Formula & Symmetry & Theory & Net moment per formula unit [μB] \\
\hline
Zr$_{23}$NbN$_{12}$ & No. 25 & r²SCAN & 0.00 \\